Simulation summary

Compound & Space group & Theory & Unit cell volume (Z = 1) [Å³] & Volume per atom [Å³] \\
\hline
B2 RuAl & Pm-3m & DFT-r2SCAN & 26.53 & 13.26 \\